Simulation summary

We ran DFT (r2SCAN) on ScNiP in F-43m and found that its net moment per formula unit is 0.00 μB.
We ran DFT-PBE on cubic Ba2FeO6U in Fm-3m and found that its net moment per formula unit is 4.8 μB.
We ran DFT (r2SCAN) on orthorhombic Fe6Ga6Mg in Immm and found that its net moment per formula unit is 0.00 μB.
We ran DFT (r2SCAN) on orthorhombic Cd9HfNb8 in Amm2 and found that its net moment per formula unit is 0.00 μB.
When monoclinic Ag2Co2O6Te in C2/m is calculated with DFT-PBEsol (remark: another spin order may be lower), the net moment per formula unit is 6.01 μB.
When orthorhombic PbS4Sc2 in Pnma is calculated with DFT (r2SCAN), the net moment per formula unit is 0.00 μB.
When tetragonal Ag2Ge2U in I4/mmm is calculated with r²SCAN+SOC (remark: other calculations of this phase find no net moment), the net moment per formula unit is 2.78 μB.
We ran DFT (r2SCAN) on rhombohedral CaO3Ti in R-3c and found that its net moment per formula unit is 0.00 μB.
When tetragonal Mg8RhU2 in P4/mmm is calculated with hybrid DFT (HSE06) (remark: another spin order may be lower), the net moment per formula unit is 6.61 μB.
When MgZn2InO4 in I-42m is calculated with DFT (r2SCAN), the net moment per formula unit is 0.00 μB.
We ran DFT (r2SCAN) on tetragonal Au4Hf in I4/m and found that its net moment per formula unit is 0.00 μB.
We ran LAK on orthorhombic P3Rb2 in Fmmm and found that its net moment per formula unit is 0.00 μB.
When tetragonal FeRh4 in I4/m is calculated with hybrid DFT (HSE06) (remark: not the ground state), the net moment per formula unit is 4.94 μB.
We ran HSEsol on monoclinic GaMg8Se12Zn3 in Cm and found that its net moment per formula unit is 0.00 μB.
When orthorhombic CoCu5 in Cmmm is calculated with DFT-PBEsol (remark: another spin order may be lower), the net moment per formula unit is 1.21 μB.
When orthorhombic HfN2Ti3 in Amm2 is calculated with DFT (r2SCAN), the net moment per formula unit is 0.00 μB.
When monoclinic Cu2HgS3SeSi in Cm is calculated with hybrid DFT (HSE06), the net moment per formula unit is 0.00 μB.
We ran DFT (r2SCAN) on cubic FO18Ru6Sr4 in I23 and found that its net moment per formula unit is 0.00 μB.
We ran DFT (r2SCAN) on Li2MgAl2Te5 in C2221 and found that its net moment per formula unit is 0.00 μB.
When cubic Rh3Sc in Pm-3m is calculated with r²SCAN0, the net moment per formula unit is 0.00 μB.
When LiAgZn2F6 in Immm is calculated with DFT (r2SCAN), the net moment per formula unit is 0.00 μB.
When orthorhombic Rh3Sn in Pmmn is calculated with DFT-PBE, the net moment per formula unit is 0.00 μB.
We ran DFT (r2SCAN) on orthorhombic CuTe5Y3 in Pbam and found that its net moment per formula unit is 0.00 μB.
We ran DFT (r2SCAN) on tetragonal B2La5N5Ni2 in I4/mmm and found that its net moment per formula unit is 0.00 μB.